Within SevenNet-0 (machine-learned potential), LiHF₂ in R3̄m, #166 is found to have a Hill shear modulus of 17.42 GPa, a Young's modulus E in the Hill approximation of 45.59 GPa, an elastic stiffness constant C11 of 53.46 GPa, an elastic stiffness constant C12 of 16.38 GPa, an elastic stiffness constant C13 of 24.59 GPa and an elastic stiffness constant C33 of 168.5 GPa.

Within MACE-MPA-0 (machine-learned potential), YScSbAsO₈ in I4̄m2, #119 is found to have a Hill shear modulus of 55.70 GPa, a Young's modulus E in the Hill approximation of 147.5 GPa, an elastic stiffness constant C11 of 227.3 GPa, an elastic stiffness constant C12 of 68.56 GPa, an elastic stiffness constant C13 of 100.4 GPa and an elastic stiffness constant C33 of 283.6 GPa.

LaAuSe2 in Pc was studied in MACE-MPA-0+D3(BJ) (machine-learned potential), where its Hill shear modulus equals 7.78 GPa, its Young's modulus E in the Hill approximation equals 21.60 GPa, its VRH Poisson's ratio equals 0.388, its longitudinal sound velocity v_l (polycrystalline) equals 2.503 km s⁻¹, its polycrystalline shear wave velocity equals 1.071 km s⁻¹ and its Debye temperature from elastic constants equals 115.7 K.

Lu₆IrO₁₂ in R3̄, #148 was studied in MACE-MPA-0+D3(BJ) (machine-learned potential), where its Hill shear modulus equals 66.86 GPa, its Young's modulus E in the Hill approximation equals 175.8 GPa, its elastic stiffness constant C11 equals 236.8 GPa, its elastic stiffness constant C12 equals 126.6 GPa, its elastic stiffness constant C13 equals 105.5 GPa and its elastic stiffness constant C33 equals 275.1 GPa.

SrCuSe2 in P4/mmm was studied in SevenNet-0 (machine-learned potential), where its Hill shear modulus equals 10.69 GPa, its Young's modulus E in the Hill approximation equals 29.72 GPa, its elastic stiffness constant C11 equals 89.44 GPa, its elastic stiffness constant C12 equals 52.85 GPa, its elastic stiffness constant C13 equals 20.33 GPa and its elastic stiffness constant C33 equals 59.59 GPa.

Within PET-MAD-S 1.6+D3(BJ) (machine-learned potential), InGaSeTe in P6₃mc, #186 is found to have a Hill shear modulus of 15.83 GPa, a Young's modulus E in the Hill approximation of 39.71 GPa, an elastic stiffness constant C11 of 70.69 GPa, an elastic stiffness constant C12 of 20.49 GPa, an elastic stiffness constant C13 of 10.47 GPa and an elastic stiffness constant C33 of 35.24 GPa.

Within SevenNet-l3i5+D3(BJ) (machine-learned potential), MgHg₄Zn₂Se₇ in Imm2, #44 is found to have a Hill shear modulus of 13.36 GPa, a Young's modulus E in the Hill approximation of 36.87 GPa, a VRH Poisson's ratio of 0.379, a longitudinal sound velocity v_l (polycrystalline) of 3.221 km s⁻¹, a polycrystalline shear wave velocity of 1.420 km s⁻¹ and a Debye temperature from elastic constants of 159.0 K.

Within PET-OMAD-S (machine-learned potential), BaSrCaAs₂ in Cmc2₁, #36 is found to have a Hill shear modulus of 17.47 GPa, a Young's modulus E in the Hill approximation of 44.04 GPa, a VRH Poisson's ratio of 0.260, a longitudinal sound velocity v_l (polycrystalline) of 3.578 km s⁻¹, a polycrystalline shear wave velocity of 2.037 km s⁻¹ and a Debye temperature from elastic constants of 210.7 K.

Within PET-MAD-S 1.6 (machine-learned potential), V₂Pt₃Ir₃ in P6̄m2, #187 is found to have a Hill shear modulus of 154.5 GPa, a Young's modulus E in the Hill approximation of 391.8 GPa, an elastic stiffness constant C11 of 495.5 GPa, an elastic stiffness constant C12 of 147.8 GPa, an elastic stiffness constant C13 of 174.5 GPa and an elastic stiffness constant C33 of 555.7 GPa.

BaNiCu2 in R3m was studied in MACE-MPA-0 (machine-learned potential), where its Hill shear modulus equals 20.40 GPa, its Young's modulus E in the Hill approximation equals 53.74 GPa, its elastic stiffness constant C11 equals 119.0 GPa, its elastic stiffness constant C12 equals 47.44 GPa, its elastic stiffness constant C13 equals 14.42 GPa and its elastic stiffness constant C33 equals 74.28 GPa.

Within PBEsol, Cs₂Pd₃Se₄ in Fmmm, #69 is found to have a Hill shear modulus of 8.97 GPa, a Young's modulus E in the Hill approximation of 23.35 GPa, a VRH Poisson's ratio of 0.301, a longitudinal sound velocity v_l (polycrystalline) of 2.318 km s⁻¹ and a polycrystalline shear wave velocity of 1.236 km s⁻¹.

Within SevenNet-l3i5 (machine-learned potential), Cr₄IrCoSi₂ in P4̄m2, #115 is found to have a Hill shear modulus of 74.28 GPa, a Young's modulus E in the Hill approximation of 203.5 GPa, an elastic stiffness constant C11 of 395.3 GPa, an elastic stiffness constant C12 of 143.3 GPa, an elastic stiffness constant C13 of 239.5 GPa and an elastic stiffness constant C33 of 311.6 GPa.

Co3Pt in Pmmn was studied in EAM (force field), where its Hill shear modulus equals 59.74 GPa, its Young's modulus E in the Hill approximation equals 164.1 GPa, its VRH Poisson's ratio equals 0.373, its longitudinal sound velocity v_l (polycrystalline) equals 4.737 km s⁻¹, its polycrystalline shear wave velocity equals 2.130 km s⁻¹ and its Debye temperature from elastic constants equals 314.9 K.

Ba₅Sb₂OS in P4/mmm, #123 was studied in MACE-MPA-0 (machine-learned potential), where its Hill shear modulus equals 19.07 GPa, its Young's modulus E in the Hill approximation equals 47.85 GPa, its elastic stiffness constant C11 equals 62.83 GPa, its elastic stiffness constant C12 equals 16.58 GPa, its elastic stiffness constant C13 equals 17.81 GPa and its elastic stiffness constant C33 equals 62.37 GPa.

Within MACE-MPA-0 (machine-learned potential), FeCoSi₂ in P4/mmm, #123 is found to have a Hill shear modulus of 134.2 GPa, a Young's modulus E in the Hill approximation of 354.8 GPa, an elastic stiffness constant C11 of 532.9 GPa, an elastic stiffness constant C12 of 222.3 GPa, an elastic stiffness constant C13 of 259.6 GPa and an elastic stiffness constant C33 of 447.9 GPa.

Within optPBE-vdW, Sn4TeSeS6 in R3m is found to have a Hill shear modulus of 21.71 GPa, a Young's modulus E in the Hill approximation of 54.41 GPa, a frequency of the highest optical mode at Γ in the computed cell of 284.3 1/cm, an enthalpy of mixing ΔH_mix from the R3̄m end members Sn₂SeS₃ and Sn₂TeS₃ of 3.518 meV atom⁻¹, a VRH Poisson's ratio of 0.253 and a longitudinal sound velocity v_l (polycrystalline) of 3.775 km s⁻¹.

Within PET-MAD-S 1.6 (machine-learned potential), SrPb₂N₂ in P3̄m1, #164 is found to have a Hill shear modulus of 17.47 GPa, a Young's modulus E in the Hill approximation of 44.16 GPa, an elastic stiffness constant C11 of 118.9 GPa, an elastic stiffness constant C12 of 40.90 GPa, an elastic stiffness constant C13 of 8.37 GPa and an elastic stiffness constant C33 of 23.22 GPa.

PtCo₂Cu₂Al₅ in C2/m, #12 was studied in MACE-MPA-0 (machine-learned potential), where its Hill shear modulus equals 67.67 GPa, its Young's modulus E in the Hill approximation equals 175.1 GPa, its VRH Poisson's ratio equals 0.294, its longitudinal sound velocity v_l (polycrystalline) equals 5.791 km s⁻¹, its polycrystalline shear wave velocity equals 3.128 km s⁻¹ and its Debye temperature from elastic constants equals 433.3 K.

Within EAM (force field), TaTiCo₆ in P4/nmm, #129 (2 + 2 superlattice) is found to have a Hill shear modulus of 66.27 GPa, a Young's modulus E in the Hill approximation of 177.7 GPa, a VRH Poisson's ratio of 0.341, a longitudinal sound velocity v_l (polycrystalline) of 5.320 km s⁻¹, a polycrystalline shear wave velocity of 2.616 km s⁻¹ and a Debye temperature from elastic constants of 377.0 K.

In₄GaSb₅ in I4̄, #82 was studied in PET-OMat-S (machine-learned potential), where its Hill shear modulus equals 18.59 GPa, its Young's modulus E in the Hill approximation equals 47.91 GPa, its elastic stiffness constant C11 equals 58.01 GPa, its elastic stiffness constant C12 equals 25.03 GPa, its elastic stiffness constant C13 equals 30.01 GPa and its elastic stiffness constant C33 equals 53.82 GPa.

Sc₂CF₂ in P3̄m1, #164 was studied in rVV10, where its Hill shear modulus equals 58.99 GPa, its Young's modulus E in the Hill approximation equals 142.5 GPa, its elastic stiffness constant C11 equals 255.4 GPa, its elastic stiffness constant C12 equals 73.12 GPa and its elastic stiffness constant C13 equals 56.77 GPa.

YCuTl5 in P4/mmm was studied in SevenNet-l3i5 (machine-learned potential), where its Hill shear modulus equals 8.29 GPa, its Young's modulus E in the Hill approximation equals 23.44 GPa, its elastic stiffness constant C11 equals 52.19 GPa, its elastic stiffness constant C12 equals 40.53 GPa, its elastic stiffness constant C13 equals 41.16 GPa and its elastic stiffness constant C33 equals 55.59 GPa.

Pt2ZnAl in P4/mmm was studied in SevenNet-0 (machine-learned potential), where its Hill shear modulus equals 19.22 GPa, its Young's modulus E in the Hill approximation equals 55.65 GPa, its frequency of the highest optical mode at Γ in the computed cell equals 286.5 1/cm, its VRH Poisson's ratio equals 0.447, its longitudinal sound velocity v_l (polycrystalline) equals 3.844 km s⁻¹ and its polycrystalline shear wave velocity equals 1.186 km s⁻¹.

RuPdAl₂ in P4/mmm, #123 was studied in PET-OMAD-S (machine-learned potential), where its Hill shear modulus equals 96.31 GPa, its Young's modulus E in the Hill approximation equals 245.8 GPa, its frequency of the highest optical mode at Γ in the computed cell equals 332.7 1/cm, its VRH Poisson's ratio equals 0.276, its longitudinal sound velocity v_l (polycrystalline) equals 6.206 km s⁻¹ and its polycrystalline shear wave velocity equals 3.450 km s⁻¹.

BaScAgTe3 in Cmcm was studied in PBEsol, where its Hill shear modulus equals 22.74 GPa, its Young's modulus E in the Hill approximation equals 57.93 GPa, its VRH Poisson's ratio equals 0.274, its longitudinal sound velocity v_l (polycrystalline) equals 3.389 km s⁻¹ and its polycrystalline shear wave velocity equals 1.891 km s⁻¹.

Cu3Au-type Pd₃Sn was studied in PET-OMat-S (machine-learned potential), where its Hill shear modulus equals 56.26 GPa, its Young's modulus E in the Hill approximation equals 149.5 GPa, its elastic stiffness constant C11 equals 200.2 GPa, its elastic stiffness constant C12 equals 118.7 GPa, its elastic stiffness constant C44 equals 69.81 GPa and its VRH Poisson's ratio equals 0.329.

Within PET-OMat-S (machine-learned potential), Ru₃IrCo₃ in P3m1, #156 is found to have a Hill shear modulus of 131.7 GPa, a Young's modulus E in the Hill approximation of 334.4 GPa, an elastic stiffness constant C11 of 448.1 GPa, an elastic stiffness constant C12 of 155.8 GPa, an elastic stiffness constant C13 of 133.3 GPa and an elastic stiffness constant C33 of 438.5 GPa.

Within SevenNet-l3i5 (machine-learned potential), Zn₂Ga₃AlO₈ in R3̄m, #166 is found to have a Hill shear modulus of 76.07 GPa, a Young's modulus E in the Hill approximation of 199.1 GPa, an elastic stiffness constant C11 of 297.1 GPa, an elastic stiffness constant C12 of 126.7 GPa, an elastic stiffness constant C13 of 101.1 GPa and an elastic stiffness constant C33 of 306.6 GPa.

Zr3Ga5 in Pmmm was studied in PET-MAD-S 1.6 (machine-learned potential), where its Hill shear modulus equals 49.02 GPa, its Young's modulus E in the Hill approximation equals 124.6 GPa, its VRH Poisson's ratio equals 0.271, its longitudinal sound velocity v_l (polycrystalline) equals 4.681 km s⁻¹, its polycrystalline shear wave velocity equals 2.625 km s⁻¹ and its Debye temperature from elastic constants equals 330.9 K.

Within PET-MAD-S 1.6 (machine-learned potential), Au₉Li in Pmmm, #47 is found to have a Hill shear modulus of 22.76 GPa, a Young's modulus E in the Hill approximation of 63.81 GPa, a VRH Poisson's ratio of 0.402, a longitudinal sound velocity v_l (polycrystalline) of 2.858 km s⁻¹, a polycrystalline shear wave velocity of 1.157 km s⁻¹ and a Debye temperature from elastic constants of 150.6 K.

Within MACE-MPA-0+D3(BJ) (machine-learned potential), AlPSiS in P3m1, #156 is found to have a Hill shear modulus of 24.61 GPa, a Young's modulus E in the Hill approximation of 63.03 GPa, an elastic stiffness constant C11 of 132.4 GPa, an elastic stiffness constant C12 of 48.79 GPa, an elastic stiffness constant C13 of 18.58 GPa and an elastic stiffness constant C33 of 52.17 GPa.

In₄AlP₅ in R3m, #160 was studied in GFN1-xTB (tight binding), where its Hill shear modulus equals 26.64 GPa, its Young's modulus E in the Hill approximation equals 70.65 GPa, its elastic stiffness constant C11 equals 106.4 GPa, its elastic stiffness constant C12 equals 50.28 GPa, its elastic stiffness constant C13 equals 44.40 GPa and its elastic stiffness constant C33 equals 117.2 GPa.